Computed values

Formula  Space group  Case  Functional  Result
orthorhombic-I HfO₂  Pbca  -  r2SCAN  elastic tensor component C11 409 GPa; elastic tensor component C12 137 GPa; elastic tensor component C13 141 GPa; elastic tensor component C22 394 GPa; elastic tensor component C23 173 GPa; elastic tensor component C33 467 GPa
YCuOSe  P4/nmm  N on O's site  DD-RSH-CAM  transition level ε(1-/0) measured from the VBM 0.04 eV; transition level ε(1-/0) measured down from the CBM 2.97 eV